Calculated properties

r2SCAN+U run on bismuth ferrite [P4mm] finished: VB1–VB2 splitting in the spin channel of the VBM = 0.00 eV
r²SCAN run on shannonite (dilead oxycarbonate) finished: elastic tensor component C11 = 72.9 GPa, elastic tensor component C12 = 7.9 GPa, elastic tensor component C13 = 29.7 GPa, elastic tensor component C22 = 18.5 GPa, elastic tensor component C23 = 8.8 GPa, elastic tensor component C33 = 69.5 GPa
r2SCAN+U run on Na4Cu3FeO8 [R-3m] finished: volume per atom = 10.2 Å³/atom
r²SCAN run on Li3NbS3Te [R3m], ε_biax = -1% in the (0001) plane finished: ε_s = 4.3
r2SCAN+rVV10 run on BaNi2 [P2_1/m] finished: volume per atom = 27.6 Å³/atom
r²SCAN run on KBi(NO3)Cl3 [P2_1/c] finished: electron effective mass = 7.30 m_e
r²SCAN run on Ag3Mo2O8 [Cmce] finished: calculated band gap of the insulating spin channel = 2.96 eV
r²SCAN run on Co5Al [Cmmm] finished: optical absorption per unit volume of a small spherical particle in water between 400 and 700 nm = 16 μm²/μm³, optical absorption per unit volume of a small spherical particle in water between 700 and 1350 nm = 4.4 μm²/μm³
LDA run on AgSc3As2Se2 [P-4m2] (remark: without LO-TO splitting) finished: highest-frequency Γ mode without LO–TO splitting = 285 cm-1
r2SCAN+D4 run on Y2SCl2 [R-3m] finished: density = 3.87 g/cc, E_hull (compound itself excluded from the hull) = -9 meV per atom, N(E_F) = 0.33 per eV per atom
r²SCAN run on ScPdSi [Pnma] finished: ρ_a(300 K) = 100 μΩ·cm, resistivity ρ_b at room temperature = 42 μΩ·cm, c-axis resistivity at room temperature = 120 μΩ·cm
r2SCAN+rVV10 run on In2Ta3Cl9 [C2/m] finished: E_above_hull = 0.0 meV per atom, cohesive energy = 4.43 eV/atom, density = 5.24 g/cc, formation energy with SOC = -1.417 eV/atom
r2SCAN with HSE06 band edges run on LaTa3O9 [Pnma], interstitial Ta (Ta_i), growth conditions most conducive to defect formation (remark: further charges may be stable) finished: defect formation energy at the valence band maximum (q = +5) = -14.76 eV, defect formation energy at the valence band maximum (q = +4) = -11.86 eV, defect formation energy at the valence band maximum (q = +3) = -9.12 eV
r2SCAN+rVV10 with HSE06 band edges run on Zn5Te4S [Imm2], S vacancy finished: charge-state transition level (2+/0) referenced to the VBM = 0.57 eV, charge-state transition level (2+/0) under the CBM = 1.40 eV
r²SCAN run on Ge2STe [Cm], biaxially strained by +1% in the (001) plane, cell otherwise fixed (remark: doubtful: it relaxed to a cell whose proportions differ from the given one's by over 8%) finished: ΔE vs. the undeformed cell = 1.145 meV per atom, mean in-plane stress σ_∥ (positive = tensile) = 0.716 GPa
r²SCAN run on ErCoC2 [Amm2] finished: root-mean-square displacement of Er along one axis at 0 K = 0.030 Å, root-mean-square displacement of Co along one axis at 0 K = 0.037 Å, root-mean-square displacement of C along one axis at 0 K = 0.053 Å